DFT results

RbTaSe2 (P-6m2, #187) by PBEsol -> frequency of the lowest Γ-point optical mode (negative values denote imaginary frequencies) 73.45 cm⁻¹